Simulation summary

hexagonal close-packed terbium by vdW-DF-cx → bulk modulus 42 GPa [measured: bulk modulus 38.7 GPa (α, close-packed hexagonal, 300 K)]
MoPd₈ (I4/mmm) by r²SCAN → bulk modulus 201 GPa
LaYGaSn (Amm2) by r²SCAN → bulk modulus 64 GPa
K₄ThO₄ (C2/m) by r²SCAN → bulk modulus 32 GPa
SrLa₂C₆ (P2₁) by r²SCAN → bulk modulus 90 GPa
Na₄Zr₃O₈ (P4₁32) by r²SCAN → bulk modulus 68 GPa
RbNa2H3 (Immm) by PET-MAD-S 1.6 (machine-learned potential) → bulk modulus 17 GPa
BaVTeO₆ (P-31c) by r2SCAN+U → bulk modulus 98 GPa
Na₄Ca₄Mn₈Sn₃Sb₅ (Pmm2) by r²SCAN → bulk modulus 42 GPa
Nb₄B₂TiSe (P-6m2) by MACE-MPA-0 (machine-learned potential) → bulk modulus 148 GPa
hercynite (iron aluminate) by r²SCAN → bulk modulus 208 GPa [measured: bulk modulus 211 GPa]
NbCu₂Zn₃ (P4/mmm) by r²SCAN → bulk modulus 144 GPa